Calculations on Ge₂Tc₄Zr (Cmmm) with DFT-r2SCAN yield a total magnetic moment per formula unit of 0.00 μB.

With r²SCAN+rVV10, we obtain for Bi₇S₄₈Sb₂₄W (Cm) (remark: the magnetic order is undecided) a total magnetic moment per formula unit of 3.00 μB.

With WC, we obtain for Fe₇Mn (Im3̄m) a total magnetic moment per formula unit of 16.71 μB.

Calculations on β-NaFeO2-type magnesium tin nitride with r²SCAN+rVV10 yield a total magnetic moment per formula unit of 0.00 μB.

Calculations on BeHfTe (Cmcm) with r²SCAN+rVV10 yield a total magnetic moment per formula unit of 0.00 μB.

With DFT-r2SCAN, we obtain for In4HfRu(BO3)6 (P-1) a total magnetic moment per formula unit of 0.00 μB.